LiBr2 [I4/mmm] / r²SCAN+rVV10 / unit-cell volume (Z = 4): 332.2 Å³
MgAg2 [Fd-3m] / PET-OMat-S (machine-learned potential) / unit-cell volume (Z = 8): 477.1 Å³
TiWSSe3 [C2/m] / r²SCAN+D3(BJ) / unit-cell volume: 494.8 Å³ / number of formula units Z: 4
GeBiSbS4 [I-4m2] / PBE / unit-cell volume: 338.5 Å³ / number of atoms in the cell: 14
Ta3Co2Rh3 [Cmmm] / SevenNet-0 (machine-learned potential) / unit-cell volume: 234.7 Å³ / number of formula units Z: 2
NiMg3O4 [R-3m] / r²SCAN+U / unit-cell volume (hexagonal axes, Z = 3): 222.0 Å³
GeYGa3Te7 [P3m1] / rVV10 / unit-cell volume (12 atoms): 359.3 Å³
Pd2CoAuAs2 [P-4m2] / PBEsol / unit-cell volume: 92.29 Å³ / number of atoms in the cell: 6
Mo4W3 [Fmm2] / r2SCAN / unit-cell volume: 442.9 Å³ / number of atoms in the cell: 28
Cu3KTe2 [C2/m] / r²SCAN+rVV10 / unit-cell volume (24 atoms): 545.8 Å³
SrRb2GeO4 [Pc] / r2SCAN / unit-cell volume (Z = 2): 330.9 Å³
Sn2ZnTi6 [P-62m] / HSE06 / unit-cell volume: 160.9 Å³ / number of atoms in the cell: 9
IrVNbTi [F-43m] / PBEsol / unit-cell volume: 233.9 Å³ / number of formula units Z: 4
V7Ta [I4/mmm] / PBEsol / unit-cell volume (Z = 2): 217.1 Å³ / volume per atom: 13.57 Å³
Sn3In3Ca2 [Pmmm] / r2SCAN / unit-cell volume (Z = 1): 209.7 Å³
Zr6ZnMgO2 [Fm-3m] / vdW-DF-cx / unit-cell volume: 700.2 Å³ / number of formula units Z: 4